When the R-3m RbNdS2(0001)/R-3c Al2O3(0001) interface is calculated with r2SCAN+rVV10 with HSE06 band edges (remark: 4f levels left out), the valence-band offset (RbNdS2 minus Al2O3) is 2.66 eV and the conduction-band offset (RbNdS2 minus Al2O3) is -2.46 eV. We ran DFT (r2SCAN) on WRu5Ga4 (P4/mmm) and found that its imaginary part of the interband dielectric function at 0.5 eV is 57, its imaginary part of the interband dielectric function at 0.75 eV is 37, its imaginary part of the interband dielectric function at 1 eV is 17, its imaginary part of the interband dielectric function at 1.25 eV is 14, its imaginary part of the interband dielectric function at 1.5 eV is 14 and its imaginary part of the interband dielectric function at 2 eV is 17. We ran vdW-DF-cx on As3Te4 (R-3m, rhombohedral) and found that its cell volume per atom is 27 Å³ per atom. When crystalline Mo on amorphous Al2O3 is calculated with r2SCAN with HSE06 band edges (remark: a learned potential made the glass; doubtful), the Schottky barrier to the valence band is 4.163 eV. We ran r2SCAN with HSE06 band edges on the amorphous SiO2/Ba3Ni interface (remark: a learned potential made the glass; doubtful) and found that its Schottky barrier to the valence band is 6.537 eV. When the (011) surface of Mg4Al (Immm) (ending in Mg over Mg and Al) is calculated with DFT (r2SCAN), the directionally averaged tensile surface stress is 0.6 N/m. We ran DFT (r2SCAN) on AgBS2 (R3c, rhombohedral) and found that its Ag-site Vzz is 14.9 ×10²¹ V/m², its quadrupole asymmetry parameter for silver is 0.38, its B-site Vzz is 2.44 ×10²¹ V/m², its quadrupole asymmetry parameter for boron is 0.17, its absolute value of eQV_zz/h at the boron nucleus is 2.39 MHz and its highest NQR transition frequency for B is 1.20 MHz. We ran r2SCAN+rVV10 with HSE06 band edges on Ir(111) on top of La2SiO5(100) (X1 oxyorthosilicate type) and found that its Schottky barrier to the conduction band is 3.54 eV. We ran r2SCAN+rVV10 on In4GaBi2 intermetallic (Cmmm, orthorhombic) and found that its reflectivity at 450 nm is 73 %, its reflectivity at 550 nm is 76 %, its reflectivity at 633 nm is 78 % and its reflectivity at 650 nm is 79 %. When Fe6OF11 (P1, triclinic) is calculated with r2SCAN+U, the O-site Vzz is -3.58 ×10²¹ V/m², the quadrupole asymmetry parameter for oxygen is 0.66, the absolute value of eQV_zz/h at the oxygen nucleus is 2.22 MHz and the highest NQR transition frequency for O is 0.621 MHz. When Pd2HfF8 (palladium hafnium fluoride) (C2/m, monoclinic) is calculated with DFT (r2SCAN), the shortest Hf–F distance is 1.99 Å and the shortest Pd–F distance is 2.15 Å. We ran r2SCAN+U+rVV10 on Mn2Sb3O5I3 (P-1) and found that its E_form is -1.4 eV/atom. We ran r2SCAN+rVV10 with HSE06 band edges on holmium-site zirconium (Zr_{Ho}) in CsHoZnTe3 (cesium holmium zinc telluride) (Cmcm, orthorhombic) (under the most favorable growth conditions for the defect) and found that its defect formation energy of the +1 charge state for EF at the valence band edge is -0.77 eV, its defect formation energy of the 0 charge state for EF at the valence band edge is 0.40 eV and its defect formation energy of the -1 charge state for EF at the valence band edge is 2.27 eV. When scandium aluminate (P21/m, monoclinic) (temp. 300 K) is calculated with DFT (r2SCAN), the κph is 29 W/m-K, the phonon thermal conductivity of the isotopically pure crystal is 29 W/m-K, the κph with boundary scattering for 100 nm grains is 15 W/m-K, the lattice contribution to the thermal diffusivity is 12 mm²/s, the isochoric volumetric heat capacity is 2.43 MJ/(m³ K) and the heat-capacity-weighted anharmonic linewidth (% of frequency) is 1.0. When a complex of arsenic-site silicon and gallium-site boron (Si_{As}–B_{Ga}) in zincblende gallium arsenide (F-43m, cubic) is calculated with hybrid DFT (HSE06) (remark: B_Ga–Si_As(-1) can rearrange into a lower defect; shallow levels aren't counted), the sole stable charge state q is -1 e. When dicobalt nitride (Cmmm, orthorhombic) is calculated with hybrid DFT (HSE06), the calculated bandgap energy is 0.0 eV. We ran r2SCAN with HSE06 band edges on a gallium antisite on the selenium site (Ga_{Se}) in beta-gallium(III) selenide (4a site (0.13, 0.41, 0.36), most favorable growth conditions for the defect) (remark: further charges may be stable) and found that its defect formation energy of the -3 charge state for EF at the valence band edge is 8.37 eV. We ran r2SCAN+rVV10 on Y8C3S (R-3m, rhombohedral) and found that its n(Y 4d) per atom summed over filled states is 1.9, its DOS-weighted average of E − EF over occupied Y 4d states is -1.95 eV, its n(C 2p) per atom summed over filled states is 3.3, its DOS-weighted average of E − EF over occupied C 2p states is -2.13 eV, its n(S 3p) per atom summed over filled states is 4.5 and its DOS-weighted average of E − EF over occupied S 3p states is -5.28 eV. We ran DFT (r2SCAN) on Y2Ti3Sn4 intermetallic (Pnma, orthorhombic) and found that its total magnetic moment per atom is 0.3 μ_B/atom. When a statistically disordered mixed crystal of Ge0.933Cr0.067Te (R3m, rhombohedral) is calculated with r2SCAN+rVV10, the ΔE_mix is 15.6 meV per atom, the regular-solution coefficient of the mixing energy is 0.501 eV per shared site, the net magnetic spin moment μ_spin is 0.13 μ_B/atom, the D_calc is 6.20 g/cm^3 and the excess volume relative to Vegard's law is -0.9 %. When SrYAl3O7 (strontium yttrium aluminum oxide) (Cmm2, orthorhombic) is calculated with DFT (r2SCAN) (remark: without LO-TO splitting), the highest phonon wavenumber at q = 0 (without LO–TO splitting) is 947 cm-1. We ran r2SCAN+rVV10 shifted to the HSE06 gap on LaAgTe2 (lanthanum silver telluride) (P-421m, tetragonal) and found that its calculated optical absorption onset relative to Eg is 0.34 eV, its direct-transition absorption onset at α = 10 × 10⁴ cm⁻¹ is 2.62 eV, its direct absorption coefficient at 589 nm is 1.7 per μm and its ideal solar conversion efficiency of a 0.5 micron thick PV cell without phonon-assisted absorption is 17.8 %. When LaFeIrSi2 (lanthanum iron iridium silicide) (F222, orthorhombic) (I-4m2 configuration) is calculated with DFT (r2SCAN), the density of states within about 0.4 eV of the Fermi energy is 0.496 states/eV per atom. We ran r2SCAN+rVV10 on Lu2Br3 (C2/m) and found that its E_form is -1.6 eV/atom.